Crystal; Symmetry; Method; Result
Ga2Al2P3Sb; Amm2; PET-MAD-S 1.6 (machine-learned potential); "conventional cell volume 359.1 Å³; number of atoms in the cell 16"
Li7O2Br2Cl; I4/mmm; r2SCAN; conventional cell volume (24 atoms) 324.7 Å³
ScSn2; Cmcm; HSEsol; conventional cell volume (12 atoms) 272.8 Å³
rock-salt LaS; Fm-3m; PBE; conventional cell volume (Z = 4) 203.5 Å³
PbSi4CGe4; R3m; GFN1-xTB (tight binding); "conventional cell volume (hexagonal axes) 649.9 Å³; number of atoms in the cell 30; volume per atom 21.66 Å³"
wurtzite AlAs; P63mc; MACE-MPA-0 (machine-learned potential); "conventional cell volume (Z = 2) 94.04 Å³; volume per atom 23.51 Å³"
monoclinic Ba2TiO4; -; HSE06; "conventional cell volume 498.7 Å³; number of atoms in the cell 28; volume per atom 17.81 Å³"
Sc6Rh8Pt8Si7; Fm-3m; r2SCAN; conventional cell volume (Z = 4) 1762 Å³
KCoPbO4; Pnma; PBE+U; "conventional cell volume 495.0 Å³; number of formula units Z 4"
GeSiC2; I-42d; SevenNet-l3i5 (machine-learned potential); "conventional cell volume 181.2 Å³; number of formula units Z 4"
B2 MgHg; -; r2SCAN; conventional cell volume (2 atoms) 40.84 Å³
Sc2Y2AlN5; C2/m; MACE-MPA-0+D3(BJ) (machine-learned potential); "conventional cell volume 239.3 Å³; number of atoms in the cell 20; volume per atom 11.96 Å³"
Mo3Fe3Al2; R-3m; PBEsol; "conventional cell volume (hexagonal axes, Z = 3) 312.6 Å³; volume per atom 13.03 Å³"
Sr3SSe2; Immm; r2SCAN; "conventional cell volume (Z = 2) 357.1 Å³; volume per atom 29.76 Å³"
Hf2PtSe3Te3; Cm; HSE06+D3; conventional cell volume (Z = 2) 478.3 Å³
InGaAsSb; R3m; PBE; "conventional cell volume (hexagonal axes) 357.9 Å³; number of formula units Z 3"